Calculated properties

| compound | space group | system | theory | result |
|---|---|---|---|---|
| orthorhombic antimony trisulfide | - | Sb(3d) photoemission peak, reference: antimony, in space group 166 | r2SCAN | VBM-referenced binding energy (BE) 528.57 eV; XPS binding energy shift 0.37 eV; core-level shift in the initial-state approximation -0.39 eV; screening contribution to the core-level shift 0.75 eV |
| α-gallium oxide | - | O(1s) photoemission peak | HSE06 | VBM-referenced binding energy (BE) 526.78 eV |
| thoreaulite (SnTa₂O₆) | - | Sn(3d5/2) photoemission peak | HSE06 | VBM-referenced binding energy (BE) 482.27 eV |
| orthorhombic CaSn₂O₃ | Pnma, No. 62 | O(1s) photoemission peak, reference: IrO2, in space group 136 | r2SCAN | VBM-referenced binding energy (BE) 528.91 eV; XPS binding energy shift -1.09 eV; core-level shift in the initial-state approximation -2.29 eV; screening contribution to the core-level shift 1.20 eV |
| stannite Cu2MnSnS4 | I-42m | S 2p core level, reference: 2H-TaS2, in space group 194 | r2SCAN | VBM-referenced binding energy (BE) 162.03 eV; XPS binding energy shift 1.22 eV; core-level shift in the initial-state approximation 0.85 eV; screening contribution to the core-level shift 0.36 eV |
| RuIn3 | P42/mnm | Ru 3d core level, reference: ruthenium, in space group 194 | r2SCAN | VBM-referenced binding energy (BE) 279.13 eV; XPS binding energy shift -0.87 eV; core-level shift in the initial-state approximation -1.19 eV; screening contribution to the core-level shift 0.32 eV |
| orthorhombic cesium hypophosphite (CsH₂PO₂) | Pnma, No. 62 | O(1s) photoemission peak, reference: IrO2, in space group 136 | r2SCAN | VBM-referenced binding energy (BE) 528.82 eV; XPS binding energy shift -1.18 eV; core-level shift in the initial-state approximation -4.09 eV; screening contribution to the core-level shift 2.92 eV |
| chalcopyrite In₀.₅Ga₀.₅P | I-42d, No. 122 | P(2p) photoemission peak, reference: CoP, in space group 62 | r2SCAN | VBM-referenced binding energy (BE) 127.77 eV; XPS binding energy shift -1.73 eV; core-level shift in the initial-state approximation -2.11 eV; screening contribution to the core-level shift 0.38 eV |